DFT results

Formula	Symmetry	Functional	Result
In2IrCa	#62	r2SCAN meta-GGA	electron occupation of the 5d subshell per iridium atom 8.3; centroid of the occupied Ir 5d PDOS (EF = 0) -2.22 eV; electron occupation of the 5s subshell per indium atom 1.2; centroid of the occupied In 5s PDOS (EF = 0) -5.84 eV; electron occupation of the 5p subshell per indium atom 2.3; centroid of the occupied In 5p PDOS (EF = 0) -2.94 eV
TeSe	#1	r2SCAN+rVV10	electron occupation of the 5s subshell per tellurium atom 1.9; VBM-referenced center of mass of the occupied Te 5s partial DOS -11.18 eV; electron occupation of the 5p subshell per tellurium atom 3.9; VBM-referenced center of mass of the occupied Te 5p partial DOS -3.06 eV; electron occupation of the 4p subshell per selenium atom 4.2; VBM-referenced center of mass of the occupied Se 4p partial DOS -3.30 eV
Zn6Cu5Ni	#71	r2SCAN meta-GGA	electron occupation of the 3d subshell per nickel atom 9.1; centroid of the occupied Ni 3d PDOS (EF = 0) -1.67 eV; electron occupation of the 3d subshell per copper atom 9.8; centroid of the occupied Cu 3d PDOS (EF = 0) -3.40 eV; electron occupation of the 3d subshell per zinc atom 10; centroid of the occupied Zn 3d PDOS (EF = 0) -7.66 eV
PbYb3O	#221	r2SCAN meta-GGA	electron occupation of the 6p subshell per lead atom 2.9; centroid of the occupied Pb 6p PDOS (EF = 0) -2.35 eV; electron occupation of the 2p subshell per oxygen atom 4.9; centroid of the occupied O 2p PDOS (EF = 0) -5.92 eV
AgNi3La2Ge4	#115	r2SCAN meta-GGA	electron occupation of the 4d subshell per silver atom 9.7; centroid of the occupied Ag 4d PDOS (EF = 0) -5.49 eV; electron occupation of the 4s subshell per germanium atom 1.4; centroid of the occupied Ge 4s PDOS (EF = 0) -8.76 eV; electron occupation of the 4p subshell per germanium atom 3.0; centroid of the occupied Ge 4p PDOS (EF = 0) -3.02 eV
BiBa5I5	#12	r2SCAN+rVV10	electron occupation of the 5p subshell per barium atom 6.0; centroid of the occupied Ba 5p PDOS (EF = 0) -15.23 eV; electron occupation of the 6s subshell per bismuth atom 1.8; centroid of the occupied Bi 6s PDOS (EF = 0) -10.67 eV; electron occupation of the 6p subshell per bismuth atom 5.0; centroid of the occupied Bi 6p PDOS (EF = 0) -2.20 eV
TiTlNaO3	#15	r2SCAN meta-GGA	electron occupation of the 2p subshell per oxygen atom 4.9; VBM-referenced center of mass of the occupied O 2p partial DOS -2.04 eV
Fe7CoCaSr7O24	#160	r2SCAN+U	electron occupation of the 3d subshell per cobalt atom 6.9; centroid of the occupied Co 3d PDOS (EF = 0) -3.70 eV; electron occupation of the 3d subshell per iron atom 5.6; centroid of the occupied Fe 3d PDOS (EF = 0) -5.97 eV; electron occupation of the 2p subshell per oxygen atom 5.1; centroid of the occupied O 2p PDOS (EF = 0) -2.56 eV